Q: What does PBEsol give for SrCd2C3N6 (C2/m, monoclinic)?
A: The average ε∞ is 4.127, the direction-averaged CLTE at room temperature is 9.948 ppm/°C, the heat-capacity-weighted average of the mode Grüneisen parameters at room temperature is 1.114, the constant-pressure heat capacity at room temperature is 212.4 J/(mol K), the third-law entropy at 298.15 K is 258.4 J/(mol K) and the long-wavelength refractive index n∞ averaged over polarisation directions is 2.031.

Q: What does r2SCAN give for Sc4C2F (R-3m)?
A: The energy above the convex hull is 30 meV per atom, the cohesion energy is 5.91 eV per atom, the electronic density of states at the Fermi level N(EF) is 0.49 per eV per atom, the bare Sommerfeld coefficient is 8.12 mJ/(mol K²) and the D_calc is 3.51 g/cm³.

Task: estimate the r2SCAN result for YPtSi2 (Immm, orthorhombic).
Answer: energy above the convex hull 2 meV per atom, cohesion energy 5.83 eV per atom, electronic density of states at the Fermi level N(EF) 0.22 per eV per atom, bare Sommerfeld coefficient 2.04 mJ/(mol K²), D_calc 7.85 g/cm³ and spin-orbit-corrected formation energy per atom -1.045 eV per atom

Task: estimate the PBEsol+DMFT result for W2NiP3(100) surface (C2/m, monoclinic) (film thickness 12.1 Å) (remark: doubtful: the k-mesh, or the interpolation on it, may be too coarse).
Answer: linear specific heat coefficient γ 10.578 mJ/(mol K²)

Task: estimate the r2SCAN+rVV10 result for Rb4Pu3SnTe8 (R-3m, rhombohedral).
Answer: energy above the convex hull 21 meV per atom, cohesion energy 3.62 eV per atom, electronic density of states at the Fermi level N(EF) 0.73 per eV per atom, bare Sommerfeld coefficient 27.4 mJ/(mol K²), D_calc 6.00 g/cm³ and spin-orbit-corrected formation energy per atom -1.236 eV per atom

Task: estimate the PBEsol+DMFT result for RuCuO3 (R-3, rhombohedral) (in the FeCuO3 lattice).
Answer: linear specific heat coefficient γ 13.600 mJ/(mol K²)

Q: What does r2SCAN give for Cr2Rh5Ir (Amm2, orthorhombic)?
A: The energy above the convex hull is 25 meV per atom, the cohesion energy is 5.31 eV per atom, the electronic density of states at the Fermi level N(EF) is 0.97 per eV per atom, the bare Sommerfeld coefficient is 18.24 mJ/(mol K²), the D_calc is 12.43 g/cm³ and the spin-orbit-corrected formation energy per atom is -0.146 eV per atom.

Q: What does r2SCAN give for Mn7Ru6 (C2, monoclinic)?
A: The energy above the convex hull is 209 meV per atom, the cohesion energy is 4.56 eV per atom, the electronic density of states at the Fermi level N(EF) is 0.62 per eV per atom, the bare Sommerfeld coefficient is 19.1 mJ/(mol K²) and the D_calc is 9.56 g/cm³.

Task: estimate the r2SCAN result for Rh4Ir5 (Immm).
Answer: energy above the convex hull 7 meV per atom, cohesion energy 6.40 eV per atom, electronic density of states at the Fermi level N(EF) 0.95 per eV per atom, bare Sommerfeld coefficient 20.25 mJ/(mol K²), D_calc 18.11 g/cm³ and spin-orbit-corrected formation energy per atom -0.032 eV per atom

Task: estimate the r2SCAN result for Y2Pt6Ge (P-3m1).
Answer: energy above the convex hull 0.0 meV per atom, cohesion energy 6.18 eV per atom, electronic density of states at the Fermi level N(EF) 0.34 per eV per atom, bare Sommerfeld coefficient 7.11 mJ/(mol K²), D_calc 14.64 g/cm³ and spin-orbit-corrected formation energy per atom -1.003 eV per atom

Task: estimate the r2SCAN result for FeRuSb4 (P2/m, monoclinic).
Answer: energy above the convex hull 44 meV per atom, cohesion energy 3.62 eV per atom, electronic density of states at the Fermi level N(EF) 0.24 per eV per atom, bare Sommerfeld coefficient 3.36 mJ/(mol K²), D_calc 8.44 g/cm³ and spin-orbit-corrected formation energy per atom -0.097 eV per atom

Q: What does r2SCAN give for amorphous Co69Nb17Si14 (remark: a learned potential made the glass)?
A: The vibrational entropy at 300 K is 3.43 k_B per atom and the zero-point energy (ZPE) is 38.8 meV per atom.